Computed values

Formula	Symmetry	Functional	Result
Tl₂CdAs₂Te₅	No. 160	HSE06 with spin-orbit coupling	valley splitting of the valence edge in HSE06 102 meV; excess of the least direct gap over the band gap with spin-orbit coupling in HSE06 0.18 eV
bismuth(V) fluoride	No. 87	HSE06 with spin-orbit coupling	valley splitting of the valence edge in HSE06 0.000 meV